Simulation summary

formula & symmetry & method & magnetization M [μB per atom] \\
\hline
Li$_2$PbPaBr$_8$ & No. 2 & r²SCAN+rVV10 & 0.08 \\
GaGeV$_8$S$_{16}$ & No. 115 & r2SCAN meta-GGA & 0.19 \\
Na$_{17}$Ba$_{14}$CaN$_6$ & No. 2 & r2SCAN meta-GGA & 0.03 \\
K3RuCl2F6 & P-3m1 & r2SCAN meta-GGA & 0.00 \\